DFT results

Compound & Symmetry & Method & Remark & TO phonon at Γ [cm⁻¹] & experimental value \\
\hline
NaCl & - & PBE+D3 & - & 177 & zone-centre TO phonon = 164 cm⁻¹ (approximate, single infrared absorption band) \\
CuCrO2 & R-3m & revPBE+D3 & the highest polar mode's & 675 & - \\